Simulation summary

CsSrSbCl6 (P312) by r2SCAN+rVV10 => mean Bader atomic volume of cesium 39.9 Å³, mean Bader atomic volume of strontium 19.0 Å³, mean Bader atomic volume of antimony 18.6 Å³, mean Bader atomic volume of chlorine 36.8 Å³
MgRhZnGa (F-43m) by DFT-HSE06 => lowest optical-branch frequency at the BZ center (negative for an imaginary mode) 95.94 cm^-1